DFT results

r2SCAN+D3(BJ) predicts that TaW3Se8 (Pmm2) (+1.6% biaxial strain in the (010) plane) has a distance from W to its farthest first-shell neighbor of 2.551 angstrom and a lattice strain Δd/d0 of the (010) planes of -0.631 %.